{"formula": "YF3(010) covered by Ta(110)", "xc": "r2SCAN+rVV10", "remark": "this method failed a lab check: a work of adhesion's change between two substrates", "interfacial work of separation [J m⁻²]": 0.72, "interfacial work of adhesion (bounded above by 2γ of the metal) [J m⁻²]": 0.72, "contact angle θ [°]": 138}
{"formula": "monoclinic Ba-Zn-In compound Ba2Zn2In", "sg": "C2/m, no. 12", "xc": "DFT-r2SCAN", "reflectance trough wavelength [nm]": 420, "minimum reflectance of the dip [%]": 49}